Calculated properties

We ran r2SCAN meta-GGA on Ge3SiV4Zr4 in #6 and found that its unit-cell volume is 202.6 Å³ and its number of formula units Z is 1.

When Tl3TaS4 in I-43m is calculated with r2SCAN+rVV10, the unit-cell volume (Z = 2) is 448.2 Å³.

When Hf4AgCu in P4/mmm is calculated with DFT (PBEsol), the unit-cell volume is 113.9 Å³ and the number of atoms in the cell is 6.

When MgPd2Zr in #107 is calculated with DFT (PBEsol), the unit-cell volume is 550.3 Å³, the number of atoms in the cell is 32 and the volume per atom is 17.20 Å³.

We ran r2SCAN meta-GGA on As8Ba11Fe6O38 in #5 and found that its unit-cell volume (Z = 2) is 2082 Å³.

When ordered PdIn0.5Al0.5 in #123 is calculated with vdW-DF-cx, the unit-cell volume is 63.94 Å³ and the number of atoms in the cell is 4.

We ran r2SCAN meta-GGA on N3Th2Zn in #71 and found that its unit-cell volume is 179.0 Å³ and its number of atoms in the cell is 12.

When W2Ru2GeSi7 in P4mm is calculated with DFT (PBEsol), the unit-cell volume is 160.1 Å³ and the number of atoms in the cell is 12.

We ran SCAN on rhombohedral K2Sn2O3 in R-3m and found that its unit-cell volume (hexagonal axes) is 443.0 Å³ and its number of formula units Z is 3.

We ran BLYP on antifluorite GeMg2 in #225 and found that its unit-cell volume (12 atoms) is 271.0 Å³ and its volume per atom is 22.58 Å³.

When AgBa2CuSb2 in #187 is calculated with HSE06 hybrid DFT, the unit-cell volume (6 atoms) is 184.8 Å³ and the volume per atom is 30.79 Å³.

When AlBi4GaIn8P6 in #5 is calculated with PET-OMAD-S (machine-learned potential), the unit-cell volume is 1148 Å³ and the number of formula units Z is 2.

We ran r2SCAN meta-GGA on AlAuNi2 in #216 and found that its unit-cell volume is 206.8 Å³ and its number of formula units Z is 4.

When Y2Ge2Te5 in P-3m1 is calculated with rev-vdW-DF2, the unit-cell volume is 278.1 Å³ and the number of formula units Z is 1.

When Hf4PdPt3 in #6 is calculated with r2SCAN meta-GGA, the unit-cell volume (8 atoms) is 148.9 Å³.

We ran MACE-MPA-0 (machine-learned potential) on HgPb2Sn in #8 (remark: doubtful) and found that its unit-cell volume (Z = 2) is 234.7 Å³ and its volume per atom is 29.34 Å³.